First-principles data

DFT-PBEsol predicts that the Ga_i^× defect in rhombohedral Ca4Ga2Al (No. 166) (supercell of 28 atoms) has an average DOS within approximately ±0.4 eV of the Fermi level of 0.600 states/eV per atom.
DFT-r2SCAN predicts that monoclinic Ba2Ag7Zn2 (No. 12) has an unscreened free-carrier plasma energy ħω_p of 4.01 eV, a smallest principal value of unscreened ħω_p of 2.16 eV, a first (lowest) plasmon energy of 7.42 eV, a plasmonic quality factor −ε1/ε2 at 633 nm of 1.4, a solar absorptance of an opaque sample of 28 % and a daylight transmittance of a 10 nm film of 46 %.
r²SCAN+rVV10 shifted to the HSE06 gap gives monoclinic C8H22I6N2Sn2 (No. 15) a lowest photon energy with direct absorption coefficient α_dir ≥ 1 μm⁻¹ of 3.09 eV, a calculated excess of the optical onset over the energy gap of 0.10 eV, a lowest photon energy with direct absorption coefficient α_dir ≥ 10 μm⁻¹ of 3.15 eV, an absorption coefficient at 589 nm from direct transitions of 0.00 per μm and a theoretical maximum power conversion efficiency of a 0.5 μm thick solar cell from direct absorption of 3.5 %.
DFT-r2SCAN predicts that Y2PtZn (P21/m) has an optical absorption per unit volume of a small spherical particle in water between 400 and 700 nm of 29 μm²/μm³ and an optical absorption per unit volume of a small spherical particle in water between 700 and 1350 nm of 5.3 μm²/μm³.
DFT-r2SCAN predicts that tetragonal Ce2CuRh5B2 (No. 139) has an average DOS within approximately ±0.2 eV of the Fermi level of 1.772 states/eV per atom, a spin polarization around the Fermi energy of 66.22 % and a maximum atom-resolved spin moment of 0.307 μ_B.
r²SCAN+rVV10 predicts that orthorhombic CsZnAmTe3 (No. 63) has a Fermi-level density of states of 0.41 per eV per atom.
r²SCAN with HSE06 band edges predicts that the Li_Mg defect in orthorhombic MgZn2O3 (No. 44) (at the chemical potential limit most favorable to the defect) (remark: further charges may be stable) has a formation energy ΔEf with the Fermi level at the center of the bandgap of 0.72 eV.
r²SCAN+rVV10 predicts that triclinic BiAuS2 (No. 1) has a me* at 6° from a of 0.18 m_e, an electron mass 15° off the [01−1] direction of 0.56 m_e and an electron mass 11° off the [1−1−1] direction of 1.5 m_e.
DFT-r2SCAN gives monoclinic Sc2PdSn2 (No. 12) a cell volume per atom of 22 Å³/atom.
DFT-r2SCAN gives tetragonal AsPO5 (No. 92) a heat of formation of -1.5 eV/atom.
r²SCAN+rVV10 gives tetragonal LaInBi2 (No. 123) a N_5d(EF) of La in states/(eV·La atom) of 0.67, a N_4f(EF) of La in states/(eV·La atom) of 0.089, a N_5s(EF) of In in states/(eV·In atom) of 0.044, a N_5p(EF) of In in states/(eV·In atom) of 0.25, a N_6s(EF) of Bi in states/(eV·Bi atom) of 0.019 and a N_6p(EF) of Bi in states/(eV·Bi atom) of 0.38.
DFT-HSE06 gives monoclinic Cs2ReCl4F2 (No. 12) a calculated direct band gap of 3.00 eV.